DFT results

Pd$_8$W (space group I4/mmm, #139) | EAM (force field) | cell volume (Z = 2) 273.5 Å³ | volume per atom 15.20 Å³
Ba$_2$H$_6$Pt (space group I4/mmm, #139) | DFT (r2SCAN) | cell volume (18 atoms) 267.7 Å³
TiNiCuAl (space group P4mm) | EAM (force field) (remark: doubtful: it relaxed to a cell whose proportions differ from the given one's by over 8%) | cell volume (4 atoms) 57.48 Å³
TiRh4Al3 (space group P4/mmm) | DFT (PBEsol) | cell volume (Z = 1) 107.9 Å³
SnCGeSi5 (space group Pmm2) | DFT (PBEsol) | cell volume (Z = 1) 151.2 Å³
Ba$_3$OSi (space group Pm$\bar{3}$m, #221) | DFT (LDA) | cell volume 145.0 Å³ | number of formula units Z 1
Bi$_2$GaIn$_5$P$_4$ (space group P3m1, #156) | DFT (r2SCAN) | cell volume 343.7 Å³ | number of atoms in the cell 12
Ag$_2$CoCu (space group P4/mmm, #123) | optPBE-vdW | cell volume (Z = 1) 59.59 Å³
CsN$_6$ReSiW (space group I4$_1$/a, #88) | DFT (r2SCAN) | cell volume 3186 Å³ | number of formula units Z 16
Ga$_3$Mg$_3$Pt$_2$ (space group Cmcm, #63) | DFT (r2SCAN) | cell volume (Z = 4) 570.6 Å³
NiSiTi (space group P6$_3$mc, #186) | DFT (r2SCAN) | cell volume (6 atoms) 79.69 Å³ | volume per atom 13.28 Å³
yttrium monoselenide (space group P6$_3$mc, #186) | DFT (PBEsol) | cell volume (4 atoms) 121.0 Å³ | volume per atom 30.26 Å³